First-principles data

YBiIrSe5 (Pmn21) by r2SCAN+rVV10 -> unit cell volume (16 atoms) 397.8 Å³, volume per atom 24.86 Å³
In4GeSb2Te (I-42m) by r2SCAN+rVV10 -> cell volume V 535.4 Å³, number of atoms in the cell 16
tetragonal TlInTe2 (I4/mcm) by r2SCAN+rVV10 -> unit cell volume 524.6 Å³, number of formula units Z 4
CaPb2Te3 (Immm) by PET-OMat-S (machine-learned potential) -> conventional cell volume 416.3 Å³, number of formula units Z 2
ScMg2Pt (F-43m) by r2SCAN -> cell volume (16 atoms) 290.7 Å³
Al3Ge2As3 (R3m) by r2SCAN -> volume of the conventional unit cell (hexagonal axes, Z = 3) 551.5 Å³, volume per atom 22.98 Å³
Hf3PtSb7 (Pnma) by r2SCAN -> volume of the conventional unit cell (44 atoms) 1021 Å³
InGa7Te3Se5 (P3m1) by HSE06+D3 -> cell volume 443.8 Å³, number of formula units Z 1